DFT results

Task: estimate the r²SCAN+D3(BJ) result for Ta2TiSi3C6 [P3m1].
Answer: calculated E_gap 0.00 eV

Q: What does r²SCAN+U give for scandium vanadium oxide (Sc3VO6) [R-3]?
A: The S11 + S12 at 0 K is 3.68 1/TPa, the elastic compliance S13 at 0 K is -2.04 1/TPa and the elastic compliance S33 at 0 K is 6.27 1/TPa.

Q: What does r2SCAN give for MgMnVS4 [Imm2] (at 600 K)?
A: The force from third-order IFCs as % of that from second-order IFCs at classical thermal displacements is 29, the percentage share of four-phonon interactions in the scattering of heat-conducting phonons is 11 and the percentage contribution of tunneling to thermal conductivity is 16.

Task: estimate the HSE06 result for MgZnSbN3 [Cm] (2 + 2 superlattice).
Answer: directional harmonic mean hole mass ⟨1/mh*⟩⁻¹ 0.628 mₑ

Task: estimate the r2SCAN result for intermetallic AgAu4 [C2/m].
Answer: abs. cross section per particle volume (small sphere in water, 400–700 nm) 35 μm²/μm³ and abs. cross section per particle volume (small sphere in water, 700–1350 nm) 0.75 μm²/μm³

Q: What does HSE06 give for a substitutional F impurity at the O site (FO) in a-Al25Si12.5O62.5 (remark: this method missed its lab check; a learned potential made the glass; HSE06 spreads holes too much in silica; only 3 of 6 sites gave a value)?
A: The standard deviation over sites of the vertical charge transition level above the VBM, charge 0 to +1 is 0.37 eV and the standard deviation over sites of the vertical charge transition level above the VBM, charge 0 to -1 is 0.42 eV.

Q: What does r²SCAN+rVV10 shifted to the HSE06 gap give for AcI2Cl [Cmcm]?
A: The refractive index for 589 nm light polarised parallel to the a-axis is 2.10, the real part of the refractive index for E ∥ b at 589 nm is 2.02 and the refractive index nc at 589 nm is 2.16.

Task: estimate the WC result for rubidium gallium hydride (Rb2GaH5) [I4mm] (remark: without LO-TO splitting).
Answer: maximum zone-center phonon frequency (no LO-TO splitting) 1678 cm⁻¹